According to DFT-HSE06, Ca3SiH2 (Cmcm, no. 63) has a unit cell volume of 488.6 Å³ and a number of atoms in the cell of 24.

According to DFT-r2SCAN, Ni2Be2Al (I4/mmm) has a unit cell volume of 104.1 Å³, a number of atoms in the cell of 10 and a volume per atom of 10.41 Å³.

According to DFT (LDA), spinel CdAl2S4 (Fd-3m) has a unit cell volume (Z = 8) of 1055 Å³.

At the DFT-HSE06 level, HgRb2GeSe4 (I-4, no. 82) shows a unit cell volume of 528.9 Å³ and a number of formula units Z of 2.

At the DFT-PBEsol level, Pd3Zr2Si (R-3m, no. 166) shows a unit cell volume (hexagonal axes) of 292.1 Å³, a number of atoms in the cell of 18 and a volume per atom of 16.23 Å³.

According to r²SCAN+rVV10, In4Ge4O13F (F-43m, no. 216) has a unit cell volume (88 atoms) of 942.5 Å³.

At the DFT-r2SCAN level, NbIrMgO6 (P4_2nm, no. 102) shows a unit cell volume (Z = 2) of 200.0 Å³.

At the SevenNet-0 (machine-learned potential) level, Cd3PBi (Cmme, no. 67) (remark: doubtful: it relaxed to a cell whose proportions differ from the given one's by over 8%) shows a unit cell volume of 538.2 Å³, a number of atoms in the cell of 20 and a volume per atom of 26.91 Å³.

At the DFT-PBEsol level, Ti2Al (Pnma) shows a unit cell volume of 194.2 Å³ and a number of atoms in the cell of 12.

At the rev-vdW-DF2 level, TiSCl (C2/m, no. 12) shows a unit cell volume (Z = 4) of 240.2 Å³.

According to r²SCAN+U, Ru7MnPr16Na7SiO48 (P-1, no. 2) has a unit cell volume (80 atoms) of 1029 Å³ and a volume per atom of 12.86 Å³.

At the rigid-ion Morse (force field) level, Sn3SiO8 (Immm, no. 71) shows a unit cell volume of 265.4 Å³ and a number of formula units Z of 2.